Computed values

[r2SCAN] La2MgNi16 (R3m, #160): modulus of rigidity (G) = 69 GPa, Young modulus = 180 GPa
[r2SCAN+U] Mn3O12P3Pb (Imma, #74): modulus of rigidity (G) = 47.3 GPa, Young modulus = 124 GPa, Poisson's coefficient ν = 0.31, density ρ = 4.56 g cm⁻³, bulk modulus B = 107 GPa, A_U = 0.16
[r2SCAN] B2Co2Nb (I4/mmm, #139): modulus of rigidity (G) = 193 GPa, Young modulus = 477 GPa, Poisson's coefficient ν = 0.24, density ρ = 8.09 g cm⁻³, bulk modulus B = 300 GPa, A_U = 0.20
[r2SCAN] CdZr4(PO4)6 (R-3): modulus of rigidity (G) = 45.4 GPa, Young modulus = 119 GPa, Poisson's coefficient ν = 0.32, density ρ = 3.42 g cm⁻³, bulk modulus B = 104 GPa, A_U = 0.26
[r2SCAN+rVV10] CHgN2 (P21/c, #14): modulus of rigidity (G) = 12.0 GPa, Young modulus = 33.0 GPa, Poisson's coefficient ν = 0.37, density ρ = 6.65 g cm⁻³, bulk modulus B = 36.6 GPa, A_U = 5.2
[r2SCAN] La2Pt2O7 (Fd-3m): modulus of rigidity (G) = 78.1 GPa, Young modulus = 206 GPa, Poisson's coefficient ν = 0.32, density ρ = 8.85 g cm⁻³, bulk modulus B = 192 GPa, A_U = 0.22
[r2SCAN+rVV10] Sc5Te8 (C2/m, #12): modulus of rigidity (G) = 20 GPa, Young modulus = 50 GPa
[r2SCAN] tolovkite (IrSbS) (P213): modulus of rigidity (G) = 97.0 GPa, Young modulus = 240 GPa, Poisson's coefficient ν = 0.24, density ρ = 10.3 g cm⁻³, bulk modulus B = 151 GPa, A_U = 0.20 [experiment: density = 10.5 g/cm³ (tolovkite, calculated from X-ray cell)]
[r2SCAN] TiPd3Al (Cmcm): modulus of rigidity (G) = 38.6 GPa, Young modulus = 108 GPa, Poisson's coefficient ν = 0.40, density ρ = 8.82 g cm⁻³, bulk modulus B = 175 GPa, A_U = 9.2
[r2SCAN] Sc5SeTe4 (C2/m, #12): modulus of rigidity (G) = 34 GPa, Young modulus = 87 GPa
[r2SCAN] Ba3FeTa2O9 (P-3m1): modulus of rigidity (G) = 66 GPa, Young modulus = 172 GPa
[r2SCAN+rVV10] AsP (C2/m, #12): modulus of rigidity (G) = 35.3 GPa, Young modulus = 84.7 GPa, Poisson's coefficient ν = 0.20, density ρ = 4.58 g cm⁻³, bulk modulus B = 30.7 GPa, A_U = 6.1
[r2SCAN+rVV10] La4GeP2Se (P2/m): modulus of rigidity (G) = 42.0 GPa, Young modulus = 105 GPa, Poisson's coefficient ν = 0.25, density ρ = 5.61 g cm⁻³, bulk modulus B = 71.5 GPa, A_U = 1.0
[r2SCAN+rVV10] CaLa2P2 (P4/mbm): modulus of rigidity (G) = 42.2 GPa, Young modulus = 104 GPa, Poisson's coefficient ν = 0.24, density ρ = 4.87 g cm⁻³, bulk modulus B = 66.5 GPa, A_U = 0.05
[r2SCAN] Al4As2Ca3Mg2Si4 (C2/m, #12): modulus of rigidity (G) = 46 GPa, Young modulus = 109 GPa
[r2SCAN] CFeMgSc2 (P4/mmm, #123): modulus of rigidity (G) = 71.6 GPa, Young modulus = 172 GPa, Poisson's coefficient ν = 0.20, density ρ = 3.71 g cm⁻³, bulk modulus B = 95.7 GPa, A_U = 0.65
[r2SCAN+rVV10] CdHg2Se3 (Imm2, #44): modulus of rigidity (G) = 13 GPa, Young modulus = 36 GPa
[r2SCAN] Cl4CuGa (P-42c, #112): modulus of rigidity (G) = 7 GPa, Young modulus = 19 GPa
[r2SCAN] LaBiO3 (R3c): modulus of rigidity (G) = 18 GPa, Young modulus = 48 GPa
[r2SCAN] CeMg2Ni9 (R-3m, #166): modulus of rigidity (G) = 69.3 GPa, Young modulus = 180 GPa, Poisson's coefficient ν = 0.30, density ρ = 7.58 g cm⁻³, bulk modulus B = 148 GPa, A_U = 0.19
[r2SCAN] Ag2CuLa3 (P4/mmm, #123): modulus of rigidity (G) = 18.8 GPa, Young modulus = 50.5 GPa, Poisson's coefficient ν = 0.35, density ρ = 7.25 g cm⁻³, bulk modulus B = 54.4 GPa, A_U = 0.21
[r2SCAN] C4Nb3Ti (Cmmm, #65): modulus of rigidity (G) = 213 GPa, Young modulus = 517 GPa
[r2SCAN] Ge2O6Ti (C2/c, #15): modulus of rigidity (G) = 54.3 GPa, Young modulus = 137 GPa, Poisson's coefficient ν = 0.26, density ρ = 4.15 g cm⁻³, bulk modulus B = 95.4 GPa, A_U = 0.15
[r2SCAN] NbO5Sb (C2/c, #15): modulus of rigidity (G) = 101 GPa, Young modulus = 259 GPa, Poisson's coefficient ν = 0.29, density ρ = 5.72 g cm⁻³, bulk modulus B = 198 GPa, A_U = 2.2
[r2SCAN] GaLaMgY (F-43m, #216): modulus of rigidity (G) = 31.3 GPa, Young modulus = 77.7 GPa, Poisson's coefficient ν = 0.24, density ρ = 5.03 g cm⁻³, bulk modulus B = 49.8 GPa, A_U = 1.5
[r2SCAN] CuNaSn2 (Cmcm, #63): modulus of rigidity (G) = 16 GPa, Young modulus = 42 GPa
[r2SCAN] Sb7SnZr4 (Pm, #6): modulus of rigidity (G) = 58.4 GPa, Young modulus = 144 GPa, Poisson's coefficient ν = 0.24, density ρ = 7.65 g cm⁻³, bulk modulus B = 90.8 GPa, A_U = 0.17
[r2SCAN] Ba2Pd2Ga3 (C2/m): modulus of rigidity (G) = 22.6 GPa, Young modulus = 60.2 GPa, Poisson's coefficient ν = 0.33, density ρ = 6.91 g cm⁻³, bulk modulus B = 58.2 GPa, A_U = 2.0
[r2SCAN] CdLa2Ni2 (Cmmm, #65): modulus of rigidity (G) = 21 GPa, Young modulus = 57 GPa
[r2SCAN] Mn3Pd5 (P4/mmm): modulus of rigidity (G) = 62.6 GPa, Young modulus = 165 GPa, Poisson's coefficient ν = 0.32, density ρ = 9.80 g cm⁻³, bulk modulus B = 149 GPa, A_U = 1.0
[r2SCAN] Ni2PtSc5 (I4/mcm, #140): modulus of rigidity (G) = 13.5 GPa, Young modulus = 38.6 GPa, Poisson's coefficient ν = 0.43, density ρ = 5.96 g cm⁻³, bulk modulus B = 92.5 GPa, A_U = 0.95
[r2SCAN+U] Nd3Fe5O12 (Ia-3d): modulus of rigidity (G) = 74 GPa, Young modulus = 192 GPa